compound & space group & method & result \\
\hline
LaGa$_2$ & P6/mmm, hexagonal & PBEsol & cell volume 69.27 Å³; number of atoms in the cell 3 \\
B2 RuAl & Pm$\bar{3}$m, cubic & PBEsol & conventional cell volume (Z = 1) 26.36 Å³; volume per atom 13.18 Å³ \\
Sc$_2$CSe & P6$_3$/mmc, hexagonal & r2SCAN & unit-cell volume 131.0 Å³; number of atoms in the cell 8 \\
AlGa$_2$InO$_6$ & P3$_1$ & r2SCAN & volume of the unit cell (30 atoms) 428.9 Å³; volume per atom 14.30 Å³ \\
CdTlSbTe & R3m, rhombohedral & HSE06 & volume of the conventional unit cell (hexagonal axes) 436.7 Å³; number of atoms in the cell 12; volume per atom 36.39 Å³ \\
AlWTiHf$_2$N$_5$ & Imm2, orthorhombic & MACE-MPA-0 (machine-learned potential) & volume of the conventional unit cell 210.2 Å³; number of formula units Z 2 \\
Sn$_2$Ge$_2$RuP$_4$ & P1, triclinic & HSE12s & volume of the conventional unit cell (9 atoms) 178.4 Å³; volume per atom 19.82 Å³ \\
Na$_2$CrTe$_2$ & Pnnm, orthorhombic & r2SCAN & unit cell volume 304.7 Å³; number of formula units Z 2 \\
Hf3C2Sb & P63/mmc & BEEF-vdW & unit-cell volume (12 atoms) 189.4 Å³ \\
Cu$_2$ZnSiS$_3$Te & Cc, monoclinic & PET-OMat-S (machine-learned potential) & cell volume V 654.2 Å³; number of atoms in the cell 32 \\
MgHfCd2 & P4/mmm & PET-OMat-S (machine-learned potential) & unit cell volume (Z = 1) 84.97 Å³; volume per atom 21.24 Å³ \\
PdTeSe & P$\bar{3}$m1, trigonal & r2SCAN+D3(BJ) & unit-cell volume 263.5 Å³; number of atoms in the cell 12 \\